{"compound": "MgS", "space_group": "R3m, rhombohedral", "system": "(11-20)-oriented surface, MgS termination above MgS, from the bulk band edges", "method": "HSE06 hybrid DFT", "surface ionization energy [eV]": 7.21}
{"compound": "VS", "space_group": "Cmcm, orthorhombic", "system": "(100)-oriented surface, S termination above V, from the bulk band edges", "method": "HSE06 hybrid DFT", "surface ionization energy [eV]": 5.68}